{"formula": "Y4Al2O9", "sg": "P21/c", "case": "interstitial Y", "xc": "r2SCAN with HSE06 band edges", "ε(0/1−) − Ev [eV]": 5.66, "Ec − ε(0/1−) [eV]": 0.47}
{"formula": "hafnium tungstate", "sg": "P2_13, cubic", "case": "O vacancy (V_O), site 4a at 0.48 0.48 0.48", "xc": "r2SCAN with HSE06 band edges", "remark": "further charges may be stable", "zero-phonon line (ZPL) for hole capture at q = +1 [eV]": 3.24, "Franck-Condon shift dFC for capture of a hole by a center of charge +1 [eV]": 1.19, "mean phonon energy ħω for hole capture at q = +1 [meV]": 98, "lower bound on the Huang–Rhys factor S for hole capture in charge state +1": 12.1, "crossing-point barrier for nonradiative multiphonon hole capture by the center in charge state +1 [eV]": 0.88, "photoluminescence peak energy for radiative recombination of a valence-band hole with the defect in charge state +1 [eV]": 2.05}
{"formula": "intermetallic Mg3Pt12Al", "sg": "P4/mmm, tetragonal", "xc": "r2SCAN meta-GGA", "interband part of Im ε(ω) at a photon energy of 0.5 eV": 58, "interband part of Im ε(ω) at a photon energy of 0.75 eV": 38, "interband part of Im ε(ω) at a photon energy of 1 eV": 32, "interband part of Im ε(ω) at a photon energy of 1.25 eV": 33, "interband part of Im ε(ω) at a photon energy of 1.5 eV": 31, "interband part of Im ε(ω) at a photon energy of 2 eV": 29}
{"formula": "ScInS3", "sg": "R3c", "xc": "r2SCAN meta-GGA", "static dielectric constant ε0": 20.6}
{"formula": "Ba2PdPaO6", "sg": "P4/mmm", "xc": "r2SCAN meta-GGA", "plasma frequency ωp [eV]": 3.08, "square root of the mean-square Fermi velocity [×10⁵ m/s]": 8.53, "λ × ρ0 [×10⁻¹⁶ Ω m²]": 45.7, "ħω_p,min [eV]": 0.61, "maximum plasma frequency [eV]": 3.75, "product of resistivity and electron mean free path along the most favourable axis [×10⁻¹⁶ Ω m²]": 31.4}
{"formula": "ordered Ge0.375Si0.625", "sg": "R3m, rhombohedral", "case": "+1.6% uniaxial strain along [0001], other dimensions held", "xc": "GFN1-xTB (tight binding)", "energy relative to the unstrained structure [meV atom⁻¹]": 2.620, "tension-positive uniaxial stress [GPa]": 2.270}
{"formula": "intermetallic NbRh2", "sg": "Pnma, orthorhombic", "xc": "r2SCAN meta-GGA", "N_4d(EF) of Nb in states/(eV·Nb atom)": 0.69, "N_4d(EF) of Rh in states/(eV·Rh atom)": 0.55}
{"formula": "Y6SiAs2Te3", "sg": "C2/m, monoclinic", "xc": "r2SCAN+rVV10", "N_4d(EF) of Y in states/(eV·Y atom)": 0.56, "N_3p(EF) of Si in states/(eV·Si atom)": 0.094, "N_4s(EF) of As in states/(eV·As atom)": 0.003, "N_4p(EF) of As in states/(eV·As atom)": 0.061, "N_5s(EF) of Te in states/(eV·Te atom)": 0.003, "N_5p(EF) of Te in states/(eV·Te atom)": 0.078}